First-principles data

Crystal  Symmetry  Theory  B_0 [GPa]
ordered W₀.₂₅Mo₀.₇₅  Fm-3m  r2SCAN meta-GGA  285
HfOI2  R3m  rev-vdW-DF2  47
NaDyF4  P3  r2SCAN meta-GGA  88
Ni₄Cu₃  I4/mmm  r2SCAN meta-GGA  192
ZnHfS₃  R-3c  DFT-LDA  108
ordered TiGa₁.₅Al₀.₅  Cmmm  r2SCAN meta-GGA  117
Ti4O5  I4/m  r²SCAN+U  180
CrAu₄  I4/m  r²SCAN+rVV10  155